{"compound": "W4BC", "space_group": "Pca2_1", "system": "2 + 2 superlattice", "method": "PET-MAD-S 1.6 (machine-learned potential)", "E_f [eV/atom]": -0.08}
{"compound": "Sr3CuSb2O9", "space_group": "C2/m", "method": "r2SCAN", "E_f [eV/atom]": -2.18}
{"compound": "VPtSi", "space_group": "Pnma", "method": "LDA", "E_f [eV/atom]": -0.67}
{"compound": "WTiSiC3", "space_group": "P3m1", "method": "r2SCAN", "E_f [eV/atom]": 0.02}